Simulation summary

Cs2CeBr4Cl2 [C2/m], at 300 K / r²SCAN+rVV10 / phonon frequency below which 50% of the heat is carried for a grain size of 100 nm: 29 cm-1 / phonon frequency below which 90% of the heat is carried for a grain size of 100 nm: 203 cm-1
BaCaGa4O8 [Imm2], at 300 K / DFT-r2SCAN / phonon frequency below which 50% of the heat is carried for a grain size of 100 nm: 60 cm-1 / phonon frequency below which 90% of the heat is carried for a grain size of 100 nm: 249 cm-1
Ba2TaMoN5 [Cmc21], at 600 K / DFT-r2SCAN / phonon frequency below which 50% of the heat is carried for a grain size of 100 nm: 74 cm-1 / phonon frequency below which 90% of the heat is carried for a grain size of 100 nm: 459 cm-1
monoclinic Al2CrO5 [C2/c], at 300 K / r²SCAN+U / phonon frequency below which 50% of the heat is carried for a grain size of 100 nm: 152 cm-1 / phonon frequency below which 90% of the heat is carried for a grain size of 100 nm: 368 cm-1
orthorhombic Sr3InP3 [Pnma], at 600 K / r²SCAN+rVV10 / phonon frequency below which 50% of the heat is carried for a grain size of 100 nm: 48 cm-1 / phonon frequency below which 90% of the heat is carried for a grain size of 100 nm: 127 cm-1
hexagonal Nd3AgSiS7 [P6_3], at 600 K / DFT-r2SCAN / phonon frequency below which 50% of the heat is carried for a grain size of 100 nm: 47 cm-1 / phonon frequency below which 90% of the heat is carried for a grain size of 100 nm: 101 cm-1
rhombohedral Mn3CrS6 [R-3], at 300 K / DFT-r2SCAN / phonon frequency below which 50% of the heat is carried for a grain size of 100 nm: 69 cm-1 / phonon frequency below which 90% of the heat is carried for a grain size of 100 nm: 192 cm-1
monoclinic ScSeS [C2/m], at 300 K / DFT-r2SCAN / phonon frequency below which 50% of the heat is carried for a grain size of 100 nm: 74 cm-1 / phonon frequency below which 90% of the heat is carried for a grain size of 100 nm: 196 cm-1
monoclinic Ca3Al2P4 [C2/c], at 600 K / DFT-r2SCAN / phonon frequency below which 50% of the heat is carried for a grain size of 100 nm: 71 cm-1 / phonon frequency below which 90% of the heat is carried for a grain size of 100 nm: 226 cm-1
rhombohedral Sc2SiS [R-3m], at 600 K / DFT-r2SCAN / phonon frequency below which 50% of the heat is carried for a grain size of 100 nm: 139 cm-1 / phonon frequency below which 90% of the heat is carried for a grain size of 100 nm: 220 cm-1
trigonal Mg2MnF6 [P-31m], at 300 K / r²SCAN+U / phonon frequency below which 50% of the heat is carried for a grain size of 100 nm: 105 cm-1 / phonon frequency below which 90% of the heat is carried for a grain size of 100 nm: 271 cm-1
orthorhombic LiNdTi2O6 [Pmc2_1], at 600 K / DFT-r2SCAN / phonon frequency below which 50% of the heat is carried for a grain size of 100 nm: 74 cm-1 / phonon frequency below which 90% of the heat is carried for a grain size of 100 nm: 369 cm-1
TiFeIrAl [F-43m], at 600 K / DFT-r2SCAN / phonon frequency below which 50% of the heat is carried for a grain size of 100 nm: 113 cm-1 / phonon frequency below which 90% of the heat is carried for a grain size of 100 nm: 302 cm-1
trigonal BiSiTe3 [P-31m], at 600 K / r²SCAN+rVV10 / phonon frequency below which 50% of the heat is carried for a grain size of 100 nm: 29 cm-1 / phonon frequency below which 90% of the heat is carried for a grain size of 100 nm: 71 cm-1
tetragonal BaCu4TiO(PO4)4 [P42_12], at 300 K / DFT-r2SCAN / phonon frequency below which 50% of the heat is carried for a grain size of 100 nm: 63 cm-1 / phonon frequency below which 90% of the heat is carried for a grain size of 100 nm: 263 cm-1
monoclinic PdPtF6 [P2_1/c], at 300 K / DFT-r2SCAN / phonon frequency below which 50% of the heat is carried for a grain size of 100 nm: 56 cm-1 / phonon frequency below which 90% of the heat is carried for a grain size of 100 nm: 113 cm-1
SrBiMnFeO6 [R3], at 300 K / r²SCAN+U / phonon frequency below which 50% of the heat is carried for a grain size of 100 nm: 59 cm-1 / phonon frequency below which 90% of the heat is carried for a grain size of 100 nm: 269 cm-1
rhombohedral Ba3Ga(BO3)3 [R-3], at 300 K / DFT-r2SCAN / phonon frequency below which 50% of the heat is carried for a grain size of 100 nm: 52 cm-1 / phonon frequency below which 90% of the heat is carried for a grain size of 100 nm: 156 cm-1
orthorhombic thulium cobaltite (TmCoO3) [Pnma], at 600 K / r²SCAN+U / phonon frequency below which 50% of the heat is carried for a grain size of 100 nm: 82 cm-1 / phonon frequency below which 90% of the heat is carried for a grain size of 100 nm: 330 cm-1
orthorhombic Cu2MnGeS4 [Pmn2_1], at 300 K / DFT-r2SCAN / phonon frequency below which 50% of the heat is carried for a grain size of 100 nm: 49 cm-1 / phonon frequency below which 90% of the heat is carried for a grain size of 100 nm: 114 cm-1
monoclinic CsGdP4O12 [P2_1/c], at 300 K / DFT-r2SCAN / phonon frequency below which 50% of the heat is carried for a grain size of 100 nm: 50 cm-1 / phonon frequency below which 90% of the heat is carried for a grain size of 100 nm: 467 cm-1
BaSrMgSbAs [Cmc21], at 600 K / r²SCAN+rVV10 / phonon frequency below which 50% of the heat is carried for a grain size of 100 nm: 46 cm-1 / phonon frequency below which 90% of the heat is carried for a grain size of 100 nm: 101 cm-1
orthorhombic zinc tellurite (ZnTeO3) [Pbca], at 300 K / DFT-r2SCAN / phonon frequency below which 50% of the heat is carried for a grain size of 100 nm: 44 cm-1 / phonon frequency below which 90% of the heat is carried for a grain size of 100 nm: 166 cm-1
double perovskite Sr2TbRuO6, at 300 K / DFT-r2SCAN / phonon frequency below which 50% of the heat is carried for a grain size of 100 nm: 68 cm-1 / phonon frequency below which 90% of the heat is carried for a grain size of 100 nm: 197 cm-1
orthorhombic Ba2Ta2O7 [Cmcm], at 300 K / DFT-r2SCAN / phonon frequency below which 50% of the heat is carried for a grain size of 100 nm: 112 cm-1 / phonon frequency below which 90% of the heat is carried for a grain size of 100 nm: 358 cm-1
K2Pd3Se4 [Fddd], at 300 K / r²SCAN+rVV10 / phonon frequency below which 50% of the heat is carried for a grain size of 100 nm: 44 cm-1 / phonon frequency below which 90% of the heat is carried for a grain size of 100 nm: 104 cm-1
Ba4AgAuO6 [Cmcm], at 300 K / DFT-r2SCAN / phonon frequency below which 50% of the heat is carried for a grain size of 100 nm: 50 cm-1 / phonon frequency below which 90% of the heat is carried for a grain size of 100 nm: 202 cm-1
hexagonal Cu6GeNbS8 [P6_3mc], at 300 K / DFT-r2SCAN / phonon frequency below which 50% of the heat is carried for a grain size of 100 nm: 42 cm-1 / phonon frequency below which 90% of the heat is carried for a grain size of 100 nm: 67 cm-1
rhombohedral BaHgO2 [R-3m], at 300 K / DFT-r2SCAN / phonon frequency below which 50% of the heat is carried for a grain size of 100 nm: 39 cm-1 / phonon frequency below which 90% of the heat is carried for a grain size of 100 nm: 116 cm-1
monoclinic AgTeO4 [P2_1/c], at 600 K / DFT-r2SCAN / phonon frequency below which 50% of the heat is carried for a grain size of 100 nm: 83 cm-1 / phonon frequency below which 90% of the heat is carried for a grain size of 100 nm: 206 cm-1
trigonal K2Sn2Si2O7 [P-3m1], at 300 K / DFT-r2SCAN / phonon frequency below which 50% of the heat is carried for a grain size of 100 nm: 73 cm-1 / phonon frequency below which 90% of the heat is carried for a grain size of 100 nm: 180 cm-1
monoclinic Cu2ScO4 [C2/c], at 600 K / DFT-r2SCAN / phonon frequency below which 50% of the heat is carried for a grain size of 100 nm: 108 cm-1 / phonon frequency below which 90% of the heat is carried for a grain size of 100 nm: 261 cm-1